Computed values

Within r2SCAN+DMFT at 600 K with a fixed double counting, V2GaC MAX phase is found to have a minimum of the magnetic-ion character at the VBM and at the CBM (DMFT, 0 if gapless or if the gap is set by a wide band) of 0.00 %.
BaCo2N2 (I4/mcm) (double counting: fixed, bands: pbesol, kelvin: 600) was studied in PBEsol+DMFT at 600 K with a fixed double counting, where its minimum of the magnetic-ion character at the VBM and at the CBM (DMFT, 0 if gapless or if the gap is set by a wide band) equals 0.00 %.
Within PBEsol+DMFT at 600 K with a fixed double counting, Dy2OsGa3 (P63/mmc) (remark: 4f levels left out) is found to have a minimum of the magnetic-ion character at the VBM and at the CBM (DMFT, 0 if gapless or if the gap is set by a wide band) of 0.00 %.
AgVF5 (C2/c) (double counting: fixed, bands: pbesol, kelvin: 600) was studied in PBEsol+DMFT at 600 K with a fixed double counting, where its minimum of the magnetic-ion character at the VBM and at the CBM (DMFT, 0 if gapless or if the gap is set by a wide band) equals 0.00 %.
Within PBEsol+DMFT at 600 K with U = 5.1 eV and a fixed double counting, TiGa2 (I41/amd) (u: 5.1, double counting: fixed, bands: pbesol, kelvin: 600) is found to have a minimum of the magnetic-ion character at the VBM and at the CBM (DMFT, 0 if gapless or if the gap is set by a wide band) of 0.00 %.
Within PBEsol+DMFT at 600 K with a fixed double counting, TmFePd6 (Fm-3m) (double counting: fixed, bands: pbesol, kelvin: 600) (remark: 4f levels left out; 4f moments left out) is found to have a minimum of the magnetic-ion character at the VBM and at the CBM (DMFT, 0 if gapless or if the gap is set by a wide band) of 0.00 % and a DMFT average long-lived local moment per Fe atom of 3.10 Bohr magnetons.
Within r2SCAN+DMFT at 600 K with a fixed double counting, FeCo3Al2 (P4/mmm) is found to have a minimum of the magnetic-ion character at the VBM and at the CBM (DMFT, 0 if gapless or if the gap is set by a wide band) of 0.00 %.
Pd2VSe6 (P-3m1) (double counting: fixed, bands: r2scan, kelvin: 600) was studied in r2SCAN+DMFT at 600 K with a fixed double counting, where its minimum of the magnetic-ion character at the VBM and at the CBM (DMFT, 0 if gapless or if the gap is set by a wide band) equals 0.00 %.
Li4Ni3Pd3Nb2O16 (P1) was studied in r2SCAN+DMFT at 600 K, where its minimum of the magnetic-ion character at the VBM and at the CBM (DMFT, 0 if gapless or if the gap is set by a wide band) equals 0.00 %.
LiTi2Co2Rh4Sn3 (P-3m1) (double counting: fixed, bands: pbesol, kelvin: 600) was studied in PBEsol+DMFT at 600 K with a fixed double counting, where its minimum of the magnetic-ion character at the VBM and at the CBM (DMFT, 0 if gapless or if the gap is set by a wide band) equals 0.00 %.
Within r2SCAN+DMFT at 600 K with a fixed double counting, MnBe3 (P4/mmm) is found to have a minimum of the magnetic-ion character at the VBM and at the CBM (DMFT, 0 if gapless or if the gap is set by a wide band) of 0.00 %.
Co8Ir (I4/mmm) was studied in PBEsol+DMFT at 600 K with a fixed double counting, where its minimum of the magnetic-ion character at the VBM and at the CBM (DMFT, 0 if gapless or if the gap is set by a wide band) equals 0.00 %.
L21 Co2FeGe was studied in PBEsol+DMFT at 600 K with a fixed double counting, where its minimum of the magnetic-ion character at the VBM and at the CBM (DMFT, 0 if gapless or if the gap is set by a wide band) equals 0.00 % and its DMFT average long-lived local moment per Fe atom equals 2.57 Bohr magnetons.
Co4Ni7Zn (P4/mmm) (double counting: fixed, kelvin: 600) was studied in PBEsol+DMFT at 600 K with a fixed double counting, where its minimum of the magnetic-ion character at the VBM and at the CBM (DMFT, 0 if gapless or if the gap is set by a wide band) equals 0.00 %.
Y3ThFe6Rh2Ge8 (Cm) (double counting: fixed, bands: r2scan, kelvin: 600) was studied in r2SCAN+DMFT at 600 K with a fixed double counting, where its minimum of the magnetic-ion character at the VBM and at the CBM (DMFT, 0 if gapless or if the gap is set by a wide band) equals 0.00 %.
LaThCo2Ni8 (P6/mmm) (double counting: fixed, kelvin: 600) was studied in PBEsol+DMFT at 600 K with a fixed double counting, where its minimum of the magnetic-ion character at the VBM and at the CBM (DMFT, 0 if gapless or if the gap is set by a wide band) equals 0.00 %.
Within PBEsol+DMFT at 600 K with a fixed double counting, La2FeNiSi2 (Pccm) (double counting: fixed, kelvin: 600) is found to have a minimum of the magnetic-ion character at the VBM and at the CBM (DMFT, 0 if gapless or if the gap is set by a wide band) of 0.00 %.
Nb4SiC3 (P63/mmc) was studied in PBEsol+DMFT at 600 K with a fixed double counting, where its minimum of the magnetic-ion character at the VBM and at the CBM (DMFT, 0 if gapless or if the gap is set by a wide band) equals 0.00 %.
Ti8C3N4 (C2/m) was studied in r2SCAN+DMFT at 600 K with a fixed double counting, where its minimum of the magnetic-ion character at the VBM and at the CBM (DMFT, 0 if gapless or if the gap is set by a wide band) equals 0.00 %.
Within r2SCAN+DMFT at 1500 K with a fixed double counting, Co3Ni (P63/mmc) (double counting: fixed, bands: r2scan, kelvin: 1500) is found to have a minimum of the magnetic-ion character at the VBM and at the CBM (DMFT, 0 if gapless or if the gap is set by a wide band) of 0.00 %.
Nb6Mn6ZnGaSi4 (C2/m) was studied in r2SCAN+DMFT at 600 K with a fixed double counting, where its minimum of the magnetic-ion character at the VBM and at the CBM (DMFT, 0 if gapless or if the gap is set by a wide band) equals 0.00 %.
Within r2SCAN+DMFT at 600 K with a fixed double counting, Mn4IrTe5 (P63/mmc) (double counting: fixed, bands: r2scan, kelvin: 600) is found to have a minimum of the magnetic-ion character at the VBM and at the CBM (DMFT, 0 if gapless or if the gap is set by a wide band) of 0.00 % and a DMFT average long-lived local moment per Mn atom of 4.13 Bohr magnetons.
Within PBEsol+DMFT at 600 K with J = 0.35 eV and a fixed double counting, chromium(II) hydride (I4/mmm) (j: 0.35, double counting: fixed, bands: pbesol, kelvin: 600) is found to have a minimum of the magnetic-ion character at the VBM and at the CBM (DMFT, 0 if gapless or if the gap is set by a wide band) of 0.00 %.
Within r2SCAN+DMFT at 600 K, Sr3Ti2VN6 (P21/m) (double counting: following, bands: r2scan, kelvin: 600) is found to have a minimum of the magnetic-ion character at the VBM and at the CBM (DMFT, 0 if gapless or if the gap is set by a wide band) of 0.00 %.
Within r2SCAN+DMFT at 600 K with a fixed double counting, La2NiCu3 (Pmm2) is found to have a minimum of the magnetic-ion character at the VBM and at the CBM (DMFT, 0 if gapless or if the gap is set by a wide band) of 0.00 %.
BaCu3O4 (Cmmm) (double counting: fixed, bands: r2scan, kelvin: 600) was studied in r2SCAN+DMFT at 600 K with a fixed double counting, where its minimum of the magnetic-ion character at the VBM and at the CBM (DMFT, 0 if gapless or if the gap is set by a wide band) equals 0.00 %.
Heusler Co2ZrSn (double counting: fixed, bands: pbesol, kelvin: 600) was studied in PBEsol+DMFT at 600 K with a fixed double counting, where its minimum of the magnetic-ion character at the VBM and at the CBM (DMFT, 0 if gapless or if the gap is set by a wide band) equals 0.00 %.
CaCo5As3 (Cmcm) was studied in r2SCAN+DMFT at 600 K with a fixed double counting, where its minimum of the magnetic-ion character at the VBM and at the CBM (DMFT, 0 if gapless or if the gap is set by a wide band) equals 0.00 %.